Simulation summary

Sr2Cu6P3 (space group P-62m); r2SCAN; shortest Cu–P bond length: 2.29 Å; shortest Sr–Cu bond length: 3.12 Å
SrPdZn2 (space group R-3m); r2SCAN; Bader partial charge averaged over Sr sites: 1.38 e; Bader partial charge averaged over Pd sites: -1.08 e; Bader partial charge averaged over Zn sites: -0.15 e
NiTi4Zr (space group P4/mmm); r2SCAN; real part of the dielectric function at 633 nm: -9.5; ε″(633 nm): 21
TiMoGaC (space group P-6m2); r2SCAN; average interband ε₂ between 800 and 2500 nm: 30
Cs2HOCl (space group P2_1/m); r²SCAN+D3(BJ)-ATM; calculated minimum vertical band gap: 4.436 eV
Al2GaScN4 (space group Pmm2); r2SCAN; effective mass of electrons: 0.54 mₑ
NpMgKCl6 (space group P-31c); r²SCAN+U; formation energy relative to the convex hull: 45 meV per atom; crystallographic density Dx: 3.10 g cm⁻³
ZnCuMnP2 (space group P1); r²SCAN+rVV10; total magnetic moment per atom: 0.00 μB/atom
AlGa2Te3 (space group C2/m); r²SCAN and r²SCAN+rVV10; high-frequency dielectric constant: 8.10; ε0 − ε∞: 1.82; n: 2.85; optical anisotropy Δn: 0.319; optical reflectivity at photon energies below Eg: 0.230; electronic contribution to the polarizability: 31.0 Å³ per formula unit
AgAsS2 (space group Cc); r2SCAN; effective mass of electrons: 0.67 mₑ
Al2InAs3 (space group Cc), Al self-interstitial; r²SCAN+rVV10 with HSE06 band edges (remark: further charges may be stable); number of unpaired spins in charge state +3: 0.00; number of unpaired spins in charge state +2: 1; number of unpaired spins in charge state +1: 0.00
InPtRu2Sc4 (space group R-3m); r2SCAN; N(EF) with SOC: 0.30 per eV per atom
Ga2SbAs (space group I-42d), neutral Sb vacancy, Sb-rich; r²SCAN+rVV10; unrelaxed formation energy E_f: 3.99 eV
SrBi2Nb2O9 (space group Cmc21), Bi on Nb's site; r²SCAN with HSE06 band edges; luminescence band width at 300 K for capture of a hole by the defect with charge -2: 0.58 eV
In3SnO6 (space group R-3); r2SCAN; plasma frequency ωp: 3.58 eV; Fermi-surface rms average of vF: 8.89 ×10⁵ m/s; ρ0 × λ: 34.8 ×10⁻¹⁶ Ω m²; ωp,min: 3.51 eV; ħω_p (max): 3.62 eV; ρλ product along the best axis: 34.2 ×10⁻¹⁶ Ω m²
MgAgF6 (space group P-31c); r2SCAN; pressure coefficient of the band gap dE_g/dP: -20.9 meV/GPa; calculated band gap volume deformation potential: 0.93 eV; calculated aV (lowest direct gap): 1.29 eV; d ln M/d ln V: 0.08; inverse volume compressibility: 44.4 GPa
CuCaOS (space group P6_3mc); PBEsol; incompressibility: 79 GPa
MoNb2Si2 (space group P4/mbm), compare: mixture; PBEsol; DFT energy gap at the PBEsol level: 0.00 eV
scheelite-type silver pertechnetate, (112) facet, O termination above O, O and O; r2SCAN; mean of the two principal surface stresses (tension positive): 0.7 N/m
cubic silver (111) grown on orthorhombic calcium metaniobate (100); r²SCAN+rVV10 (remark: this method failed a lab check: work of separation); interfacial work of separation: 0.494 J m-2
NixMn1−xMoO4 (x = 0.5) (space group P2/c), random mixed crystal; HSE06; calculated bandgap: 2.37 eV
ZnHgSeS (space group R3m), free holes; HSE06+SOC; Seebeck coefficient (1e+18 cm⁻³ doping, 600 K): 621 μV/K; Seebeck coefficient (1e+19 cm⁻³ doping, 600 K): 424 μV/K; Seebeck coefficient (1e+20 cm⁻³ doping, 600 K): 238 μV/K; Seebeck coefficient (1e+21 cm⁻³ doping, 600 K): 100 μV/K
SnTa2O6 (space group C2/c), N on O's site, site 8f at 0.22 0.06 0.35; r²SCAN with HSE06 band edges (remark: further charges may be stable); (−/0) level relative to the valence band maximum: 0.58 eV; (−/0) level's depth below the conduction band minimum: 2.46 eV
InSc3Cu3Ba3O12 (space group I222); r2SCAN; formation energy relative to the convex hull: 0.0 meV per atom; cohesive energy Ec: 5.58 eV/atom; crystallographic density Dx: 5.75 g cm⁻³